When YAgHg2F8 (I-4m2) is calculated with AFQMC on the volume (with the RPA's size correction), the equilibrium volume V0 from auxiliary-field QMC is 14.13 Å^3/atom and the AFQMC volume correction is -0.4 %.